compound & symmetry & functional & result \\
\hline
NbWSiC3 & P3m1 & BEEF-vdW & unit-cell volume 75.15 Å³; number of atoms in the cell 6; volume per atom 12.53 Å³ \\
NaWSi$_2$ & I4/mmm, No. 139 & DFT (r2SCAN) & cell volume (Z = 4) 295.2 Å³ \\